[r2SCAN+U and HSE06] O4 Ti1 V1 (Cm) (remark: signs depend on the cell's orientation): piezoelectric constant e31 = -0.55 C m⁻², piezoelectric constant e32 = -1.07 C m⁻², piezoelectric constant e33 = -1.36 C m⁻², piezoelectric constant e35 = 0.08 C m⁻²
[r2SCAN+SOC] Mg1 P2 (P4_32_12), hole-type charge carriers: Seebeck coefficient α for a doping density of 1e+18/cm³ at room temperature = 657 μV K⁻¹, Seebeck coefficient α for a doping density of 1e+19/cm³ at room temperature = 459 μV K⁻¹, Seebeck coefficient α for a doping density of 1e+20/cm³ at room temperature = 268 μV K⁻¹, Seebeck coefficient α for a doping density of 1e+21/cm³ at room temperature = 103 μV K⁻¹
[r2SCAN+rVV10] Pbca HfO2(001) on Pnma NiSi(001) (remark: this method missed its lab check): optical dielectric constant of the film along the surface normal = 4.78
[r2SCAN+rVV10 shifted to the HSE06 gap] Ba4 Sb4 Ti1 (P4_2/nmc): refractive index n (λ → ∞) = 3.13, ion-clamped dielectric constant = 9.78, n(589 nm) = 3.15, optical birefringence (λ → ∞) = 0.140, optical anisotropy Δn (589 nm) = 0.309, direct-transition absorption onset at α = 1 × 10⁴ cm⁻¹ = 1.14 eV